DFT results

Within r2SCAN+U with 0 eV on Mn, wolframite-type MnMoO4 (P2/c, #13) (u: Mn 0) is found to have an OER overpotential of 0.52 V, a ΔG_O* − ΔG_OH* of 1.75 eV and a Gibbs free energy of OH adsorption of 0.83 eV.